We ran r2SCAN+U on Cr₂VO₆ [P4₂/mnm] and found that its volume of the unit cell is 173.3 Å³ and its number of formula units Z is 2. When K₂NiP₂ [Cmcm] is calculated with r2SCAN meta-GGA, the cell volume is 488.0 Å³, the number of atoms in the cell is 20 and the volume per atom is 24.40 Å³.